formula  space group  theory  result
tetragonal V<sub>4</sub>Fe<sub>4</sub>Ir<sub>5</sub>  I4/m, #87  r2SCAN meta-GGA  nearest neighbours (V–Ir) 2.56 Å; nearest neighbours (V–Fe) 2.57 Å
Mo3Mn8Ru  P3m1  r2SCAN meta-GGA  nearest neighbours (Mn–Mn) 2.32 Å; nearest neighbours (Mo–Mo) 2.76 Å; nearest neighbours (Mn–Ru) 2.79 Å; nearest neighbours (Mo–Ru) 2.80 Å
tetragonal ScCr<sub>2</sub>Pd<sub>9</sub>  P4/mmm, #123  r2SCAN meta-GGA  nearest neighbours (Cr–Pd) 2.74 Å; nearest neighbours (Pd–Pd) 2.76 Å; nearest neighbours (Sc–Pd) 2.77 Å
monoclinic SiSeS  C2/m, #12  r²SCAN+rVV10  nearest neighbours (Si–S) 2.14 Å; nearest neighbours (Si–Se) 2.28 Å
Mn2RhS4  Imma  r2SCAN meta-GGA  nearest neighbours (Mn–S) 2.37 Å; nearest neighbours (Rh–S) 2.38 Å
orthorhombic LaNi<sub>2</sub>Zn<sub>5</sub>  Immm, #71  r2SCAN meta-GGA  nearest neighbours (Ni–Zn) 2.37 Å; nearest neighbours (La–Ni) 3.01 Å
trigonal Zn<sub>2</sub>InAs<sub>2</sub>  P-3m1, #164  r2SCAN meta-GGA  nearest neighbours (Zn–As) 2.54 Å; nearest neighbours (In–As) 2.97 Å
orthorhombic Ag<sub>2</sub>SO<sub>4</sub>  Fddd, #70  r2SCAN meta-GGA  nearest neighbours (S–O) 1.49 Å; nearest neighbours (Ag–O) 2.36 Å